cubic ordered Mg$_{0.25}$Cd$_{0.75}$Te (space group P-43m), Mg vacancy hopping, ion charge: 2, path: the easiest by r²SCAN+rVV10 on a learned potential's paths => migration energy for hops restricted to the diffusing species' own sites 1.30 eV